Computed values

CrSi in P213, -1.5% biaxial strain in the (111) plane by LAK -> density of states within about 0.2 eV of the Fermi level 0.893 states/eV per atom